First-principles data

At the r2SCAN+rVV10 level, the indium bismuth selenide In3BiSe (space group P21/m, no. 11) shows a shortest In–Se bond length of 2.77 angstrom, a NN In–In separation of 2.81 angstrom and a shortest In–Bi bond length of 2.95 angstrom.
According to r²SCAN, the strontium copper antimonide Sr2Cu6Sb5 (space group I4/mmm, no. 139) has an imaginary part of the interband dielectric function at 0.5 eV of 22, an imaginary part of the interband dielectric function at 0.75 eV of 14, an imaginary part of the interband dielectric function at 1 eV of 14, an imaginary part of the interband dielectric function at 1.25 eV of 14, an imaginary part of the interband dielectric function at 1.5 eV of 17 and an imaginary part of the interband dielectric function at 2 eV of 20.
At the HSE06 level, the copper palladium fluoride CuPd2F6 (space group P21/c, no. 14) shows an average altermagnetic spin splitting (HSE06) of 0.061 eV.
According to r²SCAN, a (100)-oriented surface of intermetallic Ba2Ir2InSn3 (space group Cm, no. 8) (outermost layer Ba, subsurface InSn) has an E_vac − EF of 2.1 eV.
At the r²SCAN level, the magnesium cadmium zinc oxide MgCdZn2O4 (space group R3m, no. 160) (under biaxial strain of +3% in the (11-20) plane) shows an average electron effective mass of 0.20 m₀.
At the dielectric-dependent PBE0 level, the amorphous LaO1.09N0.27/Si insulator-semiconductor interface (remark: a learned potential made the glass; this method failed its lab check) shows a calculated Eg (insulator) of 3.208 eV.
At the HSE06 level, Ga2S2Te (space group Cc, no. 9) (under uniaxial strain of -1.5% in the [100] direction) shows a calculated E_gap of 2.7 eV.
According to r²SCAN, Zr6As2S (space group C2/m, no. 12) has a real relative permittivity (n² − k²) at 633 nm of 2.9 and an Im(ε) at 633 nm of 20.
At the LDA level, GeCl3F3Si (space group C2/m, no. 12) (3 GPa) shows a hole eff. mass (directional harmonic avg.) of 1.326 m₀.
At the r²SCAN level, the palladium copper germanide Pd6Cu5Ge (space group Immm, no. 71) shows an imaginary part of the interband dielectric function at 0.5 eV of 47, an imaginary part of the interband dielectric function at 0.75 eV of 41, an imaginary part of the interband dielectric function at 1 eV of 37, an imaginary part of the interband dielectric function at 1.25 eV of 33, an imaginary part of the interband dielectric function at 1.5 eV of 29 and an imaginary part of the interband dielectric function at 2 eV of 16.
According to r2SCAN+rVV10, PS2F (space group Pnna) (at 300 K) has a lattice thermal conductivity κL in the a direction of 5.3 W m-1 K-1.
At the r2SCAN+D3(BJ) level, As2Se3 (space group C2/m) (-1.5% uniaxial strain along [010], other dimensions held) shows a mean nearest-neighbour distance of 2.478 angstrom, a minimum first-shell distance around As of 2.419 angstrom and a largest As–ligand distance in the first coordination shell of 2.840 angstrom.
At the r2SCAN+rVV10 level, NbSeS (space group R3m) (1 + 1 superlattice) shows a D(E) averaged from about 0.4 eV below to about 0.4 eV above EF of 0.699 states/eV per atom.
According to r2SCAN+rVV10, MoWSe2S2 (space group P3m1, no. 156) has an in-plane (ab) hole effective mass of 0.72 m₀ and a hole effective mass along [001] of 4.8 m₀.
According to r2SCAN+rVV10, defect chalcopyrite mercury indium selenide has an average Bader charge of Hg of 0.40 e, an average Bader charge of In of 1.12 e and an average Bader charge of Se of -0.66 e.
At the HSE06 + spin-orbit coupling level, Sn3SeS3 (space group P21/m, no. 11) shows an intrinsic S at 300 K of 32 μV/K, an intrinsic S at 600 K of 38 μV/K and an intrinsic S at 900 K of 19 μV/K.